anorthite (CaAl2Si2O8) in P-1, Nd on Ca's site, site 2i at 0.19 0.08 0.08 by r2SCAN with HSE06 band edges (remark: further charges may be stable) => number of unpaired electrons outside 4f shells in charge state +1 0.00, number of unpaired electrons outside 4f shells in charge state 0 1
NdMoO4Br in P-1, Nd vacancy, site 2i at 0.14 0.13 0.73 by r2SCAN with HSE06 band edges => number of unpaired electrons outside 4f shells in charge state +1 0.00, number of unpaired electrons outside 4f shells in charge state -1 0.00, number of unpaired electrons outside 4f shells in charge state -2 1, number of unpaired electrons outside 4f shells in charge state -3 0.00
neodymium metaborate in C2/c, monoclinic, Zr-for-Nd substitution by r2SCAN with HSE06 band edges => number of unpaired electrons outside 4f shells in charge state +1 0.00, number of unpaired electrons outside 4f shells in charge state 0 1, number of unpaired electrons outside 4f shells in charge state -1 0.00, number of unpaired electrons outside 4f shells in charge state -2 1, number of unpaired electrons outside 4f shells in charge state -3 0.00
NdBi2O4Br in P4/mmm, tetragonal, Nd-site vacancy by r2SCAN with HSE06 band edges (remark: further charges may be stable) => number of unpaired electrons outside 4f shells in charge state +2 1, number of unpaired electrons outside 4f shells in charge state -2 1, number of unpaired electrons outside 4f shells in charge state -3 0.00